{"formula": "PtPBr2", "sg": "Cm, #8", "xc": "r²SCAN+rVV10", "basal spacing of the crystal [Å]": 8.01, "minimum interlayer atom–atom distance [Å]": 3.66}